At the DFT-r2SCAN level, Cr3S4-type FeTi2S4 shows a shear modulus of 50.3 GPa, a tensile modulus of 122 GPa, a Poisson's ratio (μ) of 0.22, a theoretical density of 3.92 g/cm³, a bulk modulus (K) of 71.5 GPa and a universal elastic anisotropy (A_U) of 0.28. In the lab, FeTi2S4 (C2/m) shows a density of 3.95 g/cm³ (heideite).
At the DFT-r2SCAN level, Eu3Ni6Si2 [Im-3m, cubic] (remark: metallic, and in good metals electrons carry most of the heat) shows a bulk modulus divided by modulus of rigidity of 1.84, a longitudinal acoustic velocity of 4.50 km/s, a shear-wave speed c_s of 2.53 km/s, an average elastic wave velocity v_m of 2.81 km/s, a Debye temp. of 334 K and an amorphous limit of the lattice thermal conductivity of 0.85 W m-1 K-1.